Compound & Symmetry & Method & Result \\
\hline
AlGe & Pbca & r²SCAN & cell volume V (16 atoms) 323.0 Å³; volume per atom 20.19 Å³ \\
SnGe3 & P-4m2 & PET-OMAD-S (machine-learned potential) & unit cell volume 102.5 Å³; number of atoms in the cell 4 \\
cubic RbPbBr3 & Pm-3m & LDA & cell volume V (5 atoms) 189.9 Å³ \\
TaW6Mo & P4/mmm & EAM (force field) & unit cell volume (Z = 1) 128.6 Å³ \\
BiCuPdSe3 & P212121 & r²SCAN & unit-cell volume (24 atoms) 554.6 Å³ \\
NaLi2ScP2 & P-3m1 & HSE06 & volume of the unit cell 100.3 Å³; number of formula units Z 1 \\
LiSi2N3 & Cmc21 & BEEF-vdW & cell volume V 236.2 Å³; number of formula units Z 4 \\
zinc telluride & F-43m & r²SCAN & unit cell volume (Z = 4) 228.7 Å³ \\